Fr3PaS4 [Cmmm] by r²SCAN → r2SCAN gap without SOC 1.70 eV
NaAu3HfTe4 [P-43m] by r²SCAN → r2SCAN gap without SOC 0.92 eV
Fr2AgCl7 [I4/mmm] by r²SCAN → r2SCAN gap without SOC 1.04 eV
C4H8N16O2 [P-1] by r²SCAN → r2SCAN gap without SOC 1.72 eV
SrYAuS3 [P2_1/m] by r²SCAN → r2SCAN gap without SOC 0.32 eV
Na3WN3 [Cc] by r²SCAN → r2SCAN gap without SOC 2.18 eV